First-principles data

1. Ba2PbWO6 (space group C2/m, no. 12): r2SCAN meta-GGA conventional cell volume 323.9 Å³, number of atoms in the cell 20
2. CaNb2O6 (calcium metaniobate) (space group C2/m, no. 12): DFT (PBE) cell volume V 254.9 Å³, number of formula units Z 2, volume per atom 14.16 Å³
3. RuCoNi2Ge4 (space group Pm, no. 6): DFT (PBEsol) unit-cell volume (16 atoms) 214.2 Å³
4. NiFe (space group P2/m, no. 10): DFT (PBE) volume of the unit cell 91.25 Å³, number of formula units Z 4, volume per atom 11.41 Å³
5. SnSi4O9 (space group C2, no. 5): vdW-DF2 unit-cell volume 332.0 Å³, number of atoms in the cell 28, volume per atom 11.86 Å³
6. GePb5C2 (space group R3m, no. 160): DFT (PBE) unit cell volume (hexagonal axes) 629.4 Å³, number of formula units Z 3
7. Be4Sn4P6BiSb (space group P1, no. 1): HSE06 hybrid DFT unit cell volume (16 atoms) 347.8 Å³, volume per atom 21.74 Å³
8. CaV2SiO6 (space group C2): PBE+U cell volume 484.8 Å³, number of atoms in the cell 40, volume per atom 12.12 Å³
9. C8H20AuF6N4P (space group C2/m, no. 12): r2SCAN+D3(BJ) volume of the unit cell 722.8 Å³, number of formula units Z 2
10. K2AuPuO6 (space group I4/mmm, no. 139): r2SCAN meta-GGA unit-cell volume 309.6 Å³, number of formula units Z 2, volume per atom 15.48 Å³
11. Nb4Se3 (space group R-3m): DFT (PBE) unit-cell volume (hexagonal axes, 21 atoms) 397.6 Å³
12. MgHgZnS3 (space group Imm2): DFT (PBEsol) unit cell volume 267.8 Å³, number of atoms in the cell 12, volume per atom 22.32 Å³
13. Li2GeN2 (space group I-42d, no. 122): r2SCAN meta-GGA volume of the unit cell (Z = 4) 199.4 Å³
14. ScAsSe3 (space group P21/m): r2SCAN meta-GGA cell volume (Z = 2) 248.7 Å³
15. Hf4Zr3Mn (space group Pmm2, no. 25): DFT (PBE) conventional cell volume 174.0 Å³, number of atoms in the cell 8
16. NbCoGa2 (space group P4/mmm, no. 123): r2SCAN+rVV10 unit cell volume 55.31 Å³, number of atoms in the cell 4
17. Hf5CN4 (space group I4/m, no. 87): DFT (PBEsol) volume of the conventional unit cell 230.9 Å³, number of atoms in the cell 20
18. BaBiSe3 (space group Imma, no. 74): HSE06 hybrid DFT cell volume V (20 atoms) 637.3 Å³
19. stannite copper cadmium tin selenide: DFT-LDA volume of the unit cell (16 atoms) 374.4 Å³
20. α-tungsten: DFT (PBE) cell volume (2 atoms) 32.32 Å³
21. Ca2MgSi2O7 (space group P-421m): r2SCAN+rVV10 volume of the conventional unit cell (Z = 2) 301.7 Å³
22. Ba3CeTe7 (space group Imm2, no. 44): r2SCAN+rVV10 unit-cell volume 832.3 Å³, number of formula units Z 2
23. K2NaCu32Ag6 (space group P-3m1, no. 164): r2SCAN meta-GGA unit cell volume 684.7 Å³, number of formula units Z 1
24. RbLaV2O6 (space group P4/mmm, no. 123): r2SCAN+U cell volume 152.3 Å³, number of formula units Z 1
25. Ba2IrCd (space group P63/mmc, no. 194): r2SCAN meta-GGA unit cell volume 325.0 Å³, number of formula units Z 2, volume per atom 40.63 Å³
26. ordered Ge0.5Si0.5O2 (space group F-43m, no. 216): AM05 volume of the conventional unit cell 464.3 Å³, number of atoms in the cell 24, volume per atom 19.35 Å³
27. SrPd2Bi (space group Pmmn): r2SCAN meta-GGA conventional cell volume 196.6 Å³, number of formula units Z 2
28. filled skutterudite CeFe4As12: r2SCAN meta-GGA volume of the unit cell 565.1 Å³, number of formula units Z 2
29. YAu2 (space group I4/mmm, no. 139): r2SCAN meta-GGA unit cell volume (6 atoms) 125.2 Å³, volume per atom 20.87 Å³
30. LaScPt2Ga2 (space group P-3m1, no. 164): r2SCAN meta-GGA conventional cell volume 119.7 Å³, number of formula units Z 1
31. LaRhAu2 (space group I4/mmm, no. 139): HSE06 hybrid DFT volume of the conventional unit cell (8 atoms) 157.6 Å³, volume per atom 19.70 Å³
32. CuZn2AlTe4 (space group Fmm2, no. 42): r2SCAN meta-GGA conventional cell volume (32 atoms) 896.9 Å³